[SevenNet-0+D3(BJ) (machine-learned potential)] RbPbCl3 in R-3: cell volume (hexagonal axes, Z = 6) = 1039 Å³, volume per atom = 34.64 Å³
[DFT (r2SCAN)] hexagonal CuKTe in P63/mmc: volume of the unit cell (6 atoms) = 171.6 Å³
[DFT (LDA)] monoclinic CuIr3Rh in Cm: cell volume V (10 atoms) = 132.3 Å³
[r2SCAN+D3(BJ)] tetragonal H4LiNS4W in I-4: volume of the conventional unit cell (Z = 2) = 368.6 Å³
[rev-vdW-DF2] Ge4SnSeTe4 in P4mm: cell volume V = 285.7 Å³, number of atoms in the cell = 10, volume per atom = 28.57 Å³
[PET-OMat-S (machine-learned potential)] orthorhombic O8TaTi3 in Cmmm: volume of the unit cell (Z = 2) = 265.9 Å³
[DFT (PBEsol)] trigonal BaMgO8P2Rb2 in P-3m1: unit cell volume = 193.4 Å³, number of formula units Z = 1, volume per atom = 13.81 Å³
[DFT (r2SCAN)] orthorhombic As4Hf3Ti4 in Immm: unit-cell volume = 384.8 Å³, number of formula units Z = 2
[DFT (PBE)] vacancy-ordered double perovskite dipotassium hexaiodoplatinate in Fm-3m: volume of the conventional unit cell = 1484 Å³, number of atoms in the cell = 36
[DFT (r2SCAN)] Sr3PtSn3 in Imm2: unit-cell volume (14 atoms) = 450.8 Å³
[PET-OMat-S (machine-learned potential)] monoclinic Pb5S3Se2 in C2/m: unit-cell volume = 564.7 Å³, number of formula units Z = 2, volume per atom = 28.24 Å³
[r2SCAN+rVV10] tetragonal Ag2AlGaSe4 in I-4: unit cell volume = 390.2 Å³, number of atoms in the cell = 16
[DFT (r2SCAN)] Hf3Zr2Mn in Cmmm: unit cell volume (12 atoms) = 246.1 Å³
[r2SCAN+rVV10] trigonal AmO8Tc2 in P-3m1: unit cell volume (Z = 1) = 169.2 Å³
[SOGGA] tetragonal AuInS2 in P-4m2: unit cell volume = 93.09 Å³, number of formula units Z = 1, volume per atom = 23.27 Å³
[DFT (r2SCAN)] MgZr3Ru2 in P4/mmm: unit cell volume (6 atoms) = 111.9 Å³